Computed values

r²SCAN+rVV10 with HSE06 band edges run on half-Heusler YNiSb(110)/cubic Xe(110) heterojunction finished: valence offset (film less substrate) = 5.19 eV, conduction offset (film less substrate) = -1.37 eV
r²SCAN+rVV10 run on LiBrCl4 (P-1) finished: hole mass (at 6° from c) = 3.0 m_e, hole mass (at 12° from b) = 12 m_e
r²SCAN+rVV10 run on SnH3SBr3 (Pmc21) finished: volume = 23.6 Å³/atom
r²SCAN+rVV10 with HSE06 band edges run on orthorhombic Mo2C(101) contact to tetragonal Zr3GeO8(101) (remark: this method failed a lab check: a barrier's change between two metals on one substrate) finished: electron barrier = 1.72 eV, hole barrier = 3.99 eV
HSE06 run on titania-OI (Pbca) finished: static permittivity = 29.7; vs expt.: static permittivity = 78 (brookite, mean over directions)
r²SCAN shifted to the HSE06 gap run on potassium magnesium chloride (KMgCl3) (P4/mbm) finished: onset of direct absorption at 1 per μm = 6.34 eV, theoretical onset above band gap = 0.34 eV, onset of direct absorption at 10 per μm = 7.37 eV, direct absorption at 589 nm = 0.00 per μm, efficiency of an ideal solar cell 0.5 μm thick by direct absorption = 0.0 %
r²SCAN+rVV10 run on Au(SO3)Br (P-1) finished: net moment = 0.00 μB/atom
r²SCAN+rVV10 run on Ge27Sb10Te29Se34 glass (at.%) (remark: a learned potential made the glass; this method failed its lab check; its conductivities tend to be low) finished: Allen-Feldman thermal conductivity (600 K) = 0.142 W/(m K)
r²SCAN+U run on MnWO3 (R-3) finished: sizes of spin moments (with spin-orbit coupling, Mn) = 4.11 μB, sizes of spin moments (with spin-orbit coupling, W) = 0.90 μB, net spin moment (with spin-orbit coupling) = 3.05 μB per formula unit
r2SCAN run on Ag(AsF6)F (Imma) finished: energy of formation = -1.97 eV/atom
r²SCAN with spin–orbit coupling run on KNaGeO3 (Pna2_1), conduction electrons finished: highest power factor over relaxation time (300 K) = 2.7 ×10¹⁰ W/(m K² s), highest power factor over relaxation time (600 K) = 7.6 ×10¹⁰ W/(m K² s), highest power factor over relaxation time (900 K) = 14 ×10¹⁰ W/(m K² s)
r2SCAN run on AgNi2VSe4 (P-42m) finished: mean Bader basin volume (Ag) = 23.2 Å³, mean Bader basin volume (Ni) = 14.1 Å³, mean Bader basin volume (V) = 10.3 Å³, mean Bader basin volume (Se) = 30.6 Å³
r²SCAN+rVV10 run on Rb2CdSnTe4 (I-42m) finished: energy of formation = -0.80 eV/atom
PBEsol run on AlVNb2O8 (Cm), nonmagnetic calculation finished: volume = 12.0 Å³/atom
r2SCAN run on Sc3Co (Immm) finished: electrons per atom (filled shells, Sc 3d) = 1.9, band centre from the Fermi level (filled shells, Sc 3d) = -1.22 eV, electrons per atom (filled shells, Co 3d) = 7.9
r2SCAN run on Y2FeIr4B4 (Fmmm) finished: electrons per atom (filled shells, Y 4d) = 2.0, band centre from the Fermi level (filled shells, Y 4d) = -3.23 eV, electrons per atom (filled shells, Fe 3d) = 6.9, band centre from the Fermi level (filled shells, Fe 3d) = -1.61 eV, electrons per atom (filled shells, Ir 5d) = 7.8, band centre from the Fermi level (filled shells, Ir 5d) = -3.88 eV
r2SCAN run on LuTaO4 (Cmcm) (remark: doubtful) finished: hole mass (harmonic mean over directions) = 2.336 m_e
r²SCAN+rVV10 run on Tb6Br7 (C2/m) finished: largest spin moment within a sphere without 4f moments = 0.28 μB
r2SCAN run on Pd3Pt4Al2 (C2/m) finished: mean Bader basin volume (Pd) = 15.3 Å³, mean Bader basin volume (Pt) = 18.8 Å³, mean Bader basin volume (Al) = 5.7 Å³
r2SCAN run on CoSbTe (Pmn2_1) finished: nearest neighbours (Co–Sb) = 2.53 Å, nearest neighbours (Co–Te) = 2.54 Å
r²SCAN with HSE06 band edges run on cubic ZIS, substitutional Ni on the Zn site finished: transition level above valence band (+3/+1) = 0.12 eV, transition level below conduction band (+3/+1) = 2.24 eV, transition level above valence band (+1/0) = 0.55 eV, transition level below conduction band (+1/0) = 1.81 eV, transition level above valence band (0/-1) = 1.89 eV, transition level below conduction band (0/-1) = 0.47 eV
r²SCAN+rVV10 with HSE06 band edges run on cubic RbCl(100)/cubic BaSe(100) heterojunction finished: valence offset (film less substrate) = -2.72 eV, conduction offset (film less substrate) = 0.903 eV
r²SCAN with HSE06 band edges run on ordered Hf0.75Ti0.25O2 (P-1), substitutional N on the O site, atomic position 2i: 0.04, 0.03, 0.62 (remark: further charges may be stable) finished: transition level above valence band (+3/+1) = 1.31 eV, transition level below conduction band (+3/+1) = 3.27 eV, transition level above valence band (+1/-1) = 1.55 eV, transition level below conduction band (+1/-1) = 3.03 eV
r2SCAN run on Sc6Rh7Al16 (Fm-3m) finished: superconducting temperature at other mu star (0.10) = 0.58 K, superconducting temperature at other mu star (0.16) = 0.00 K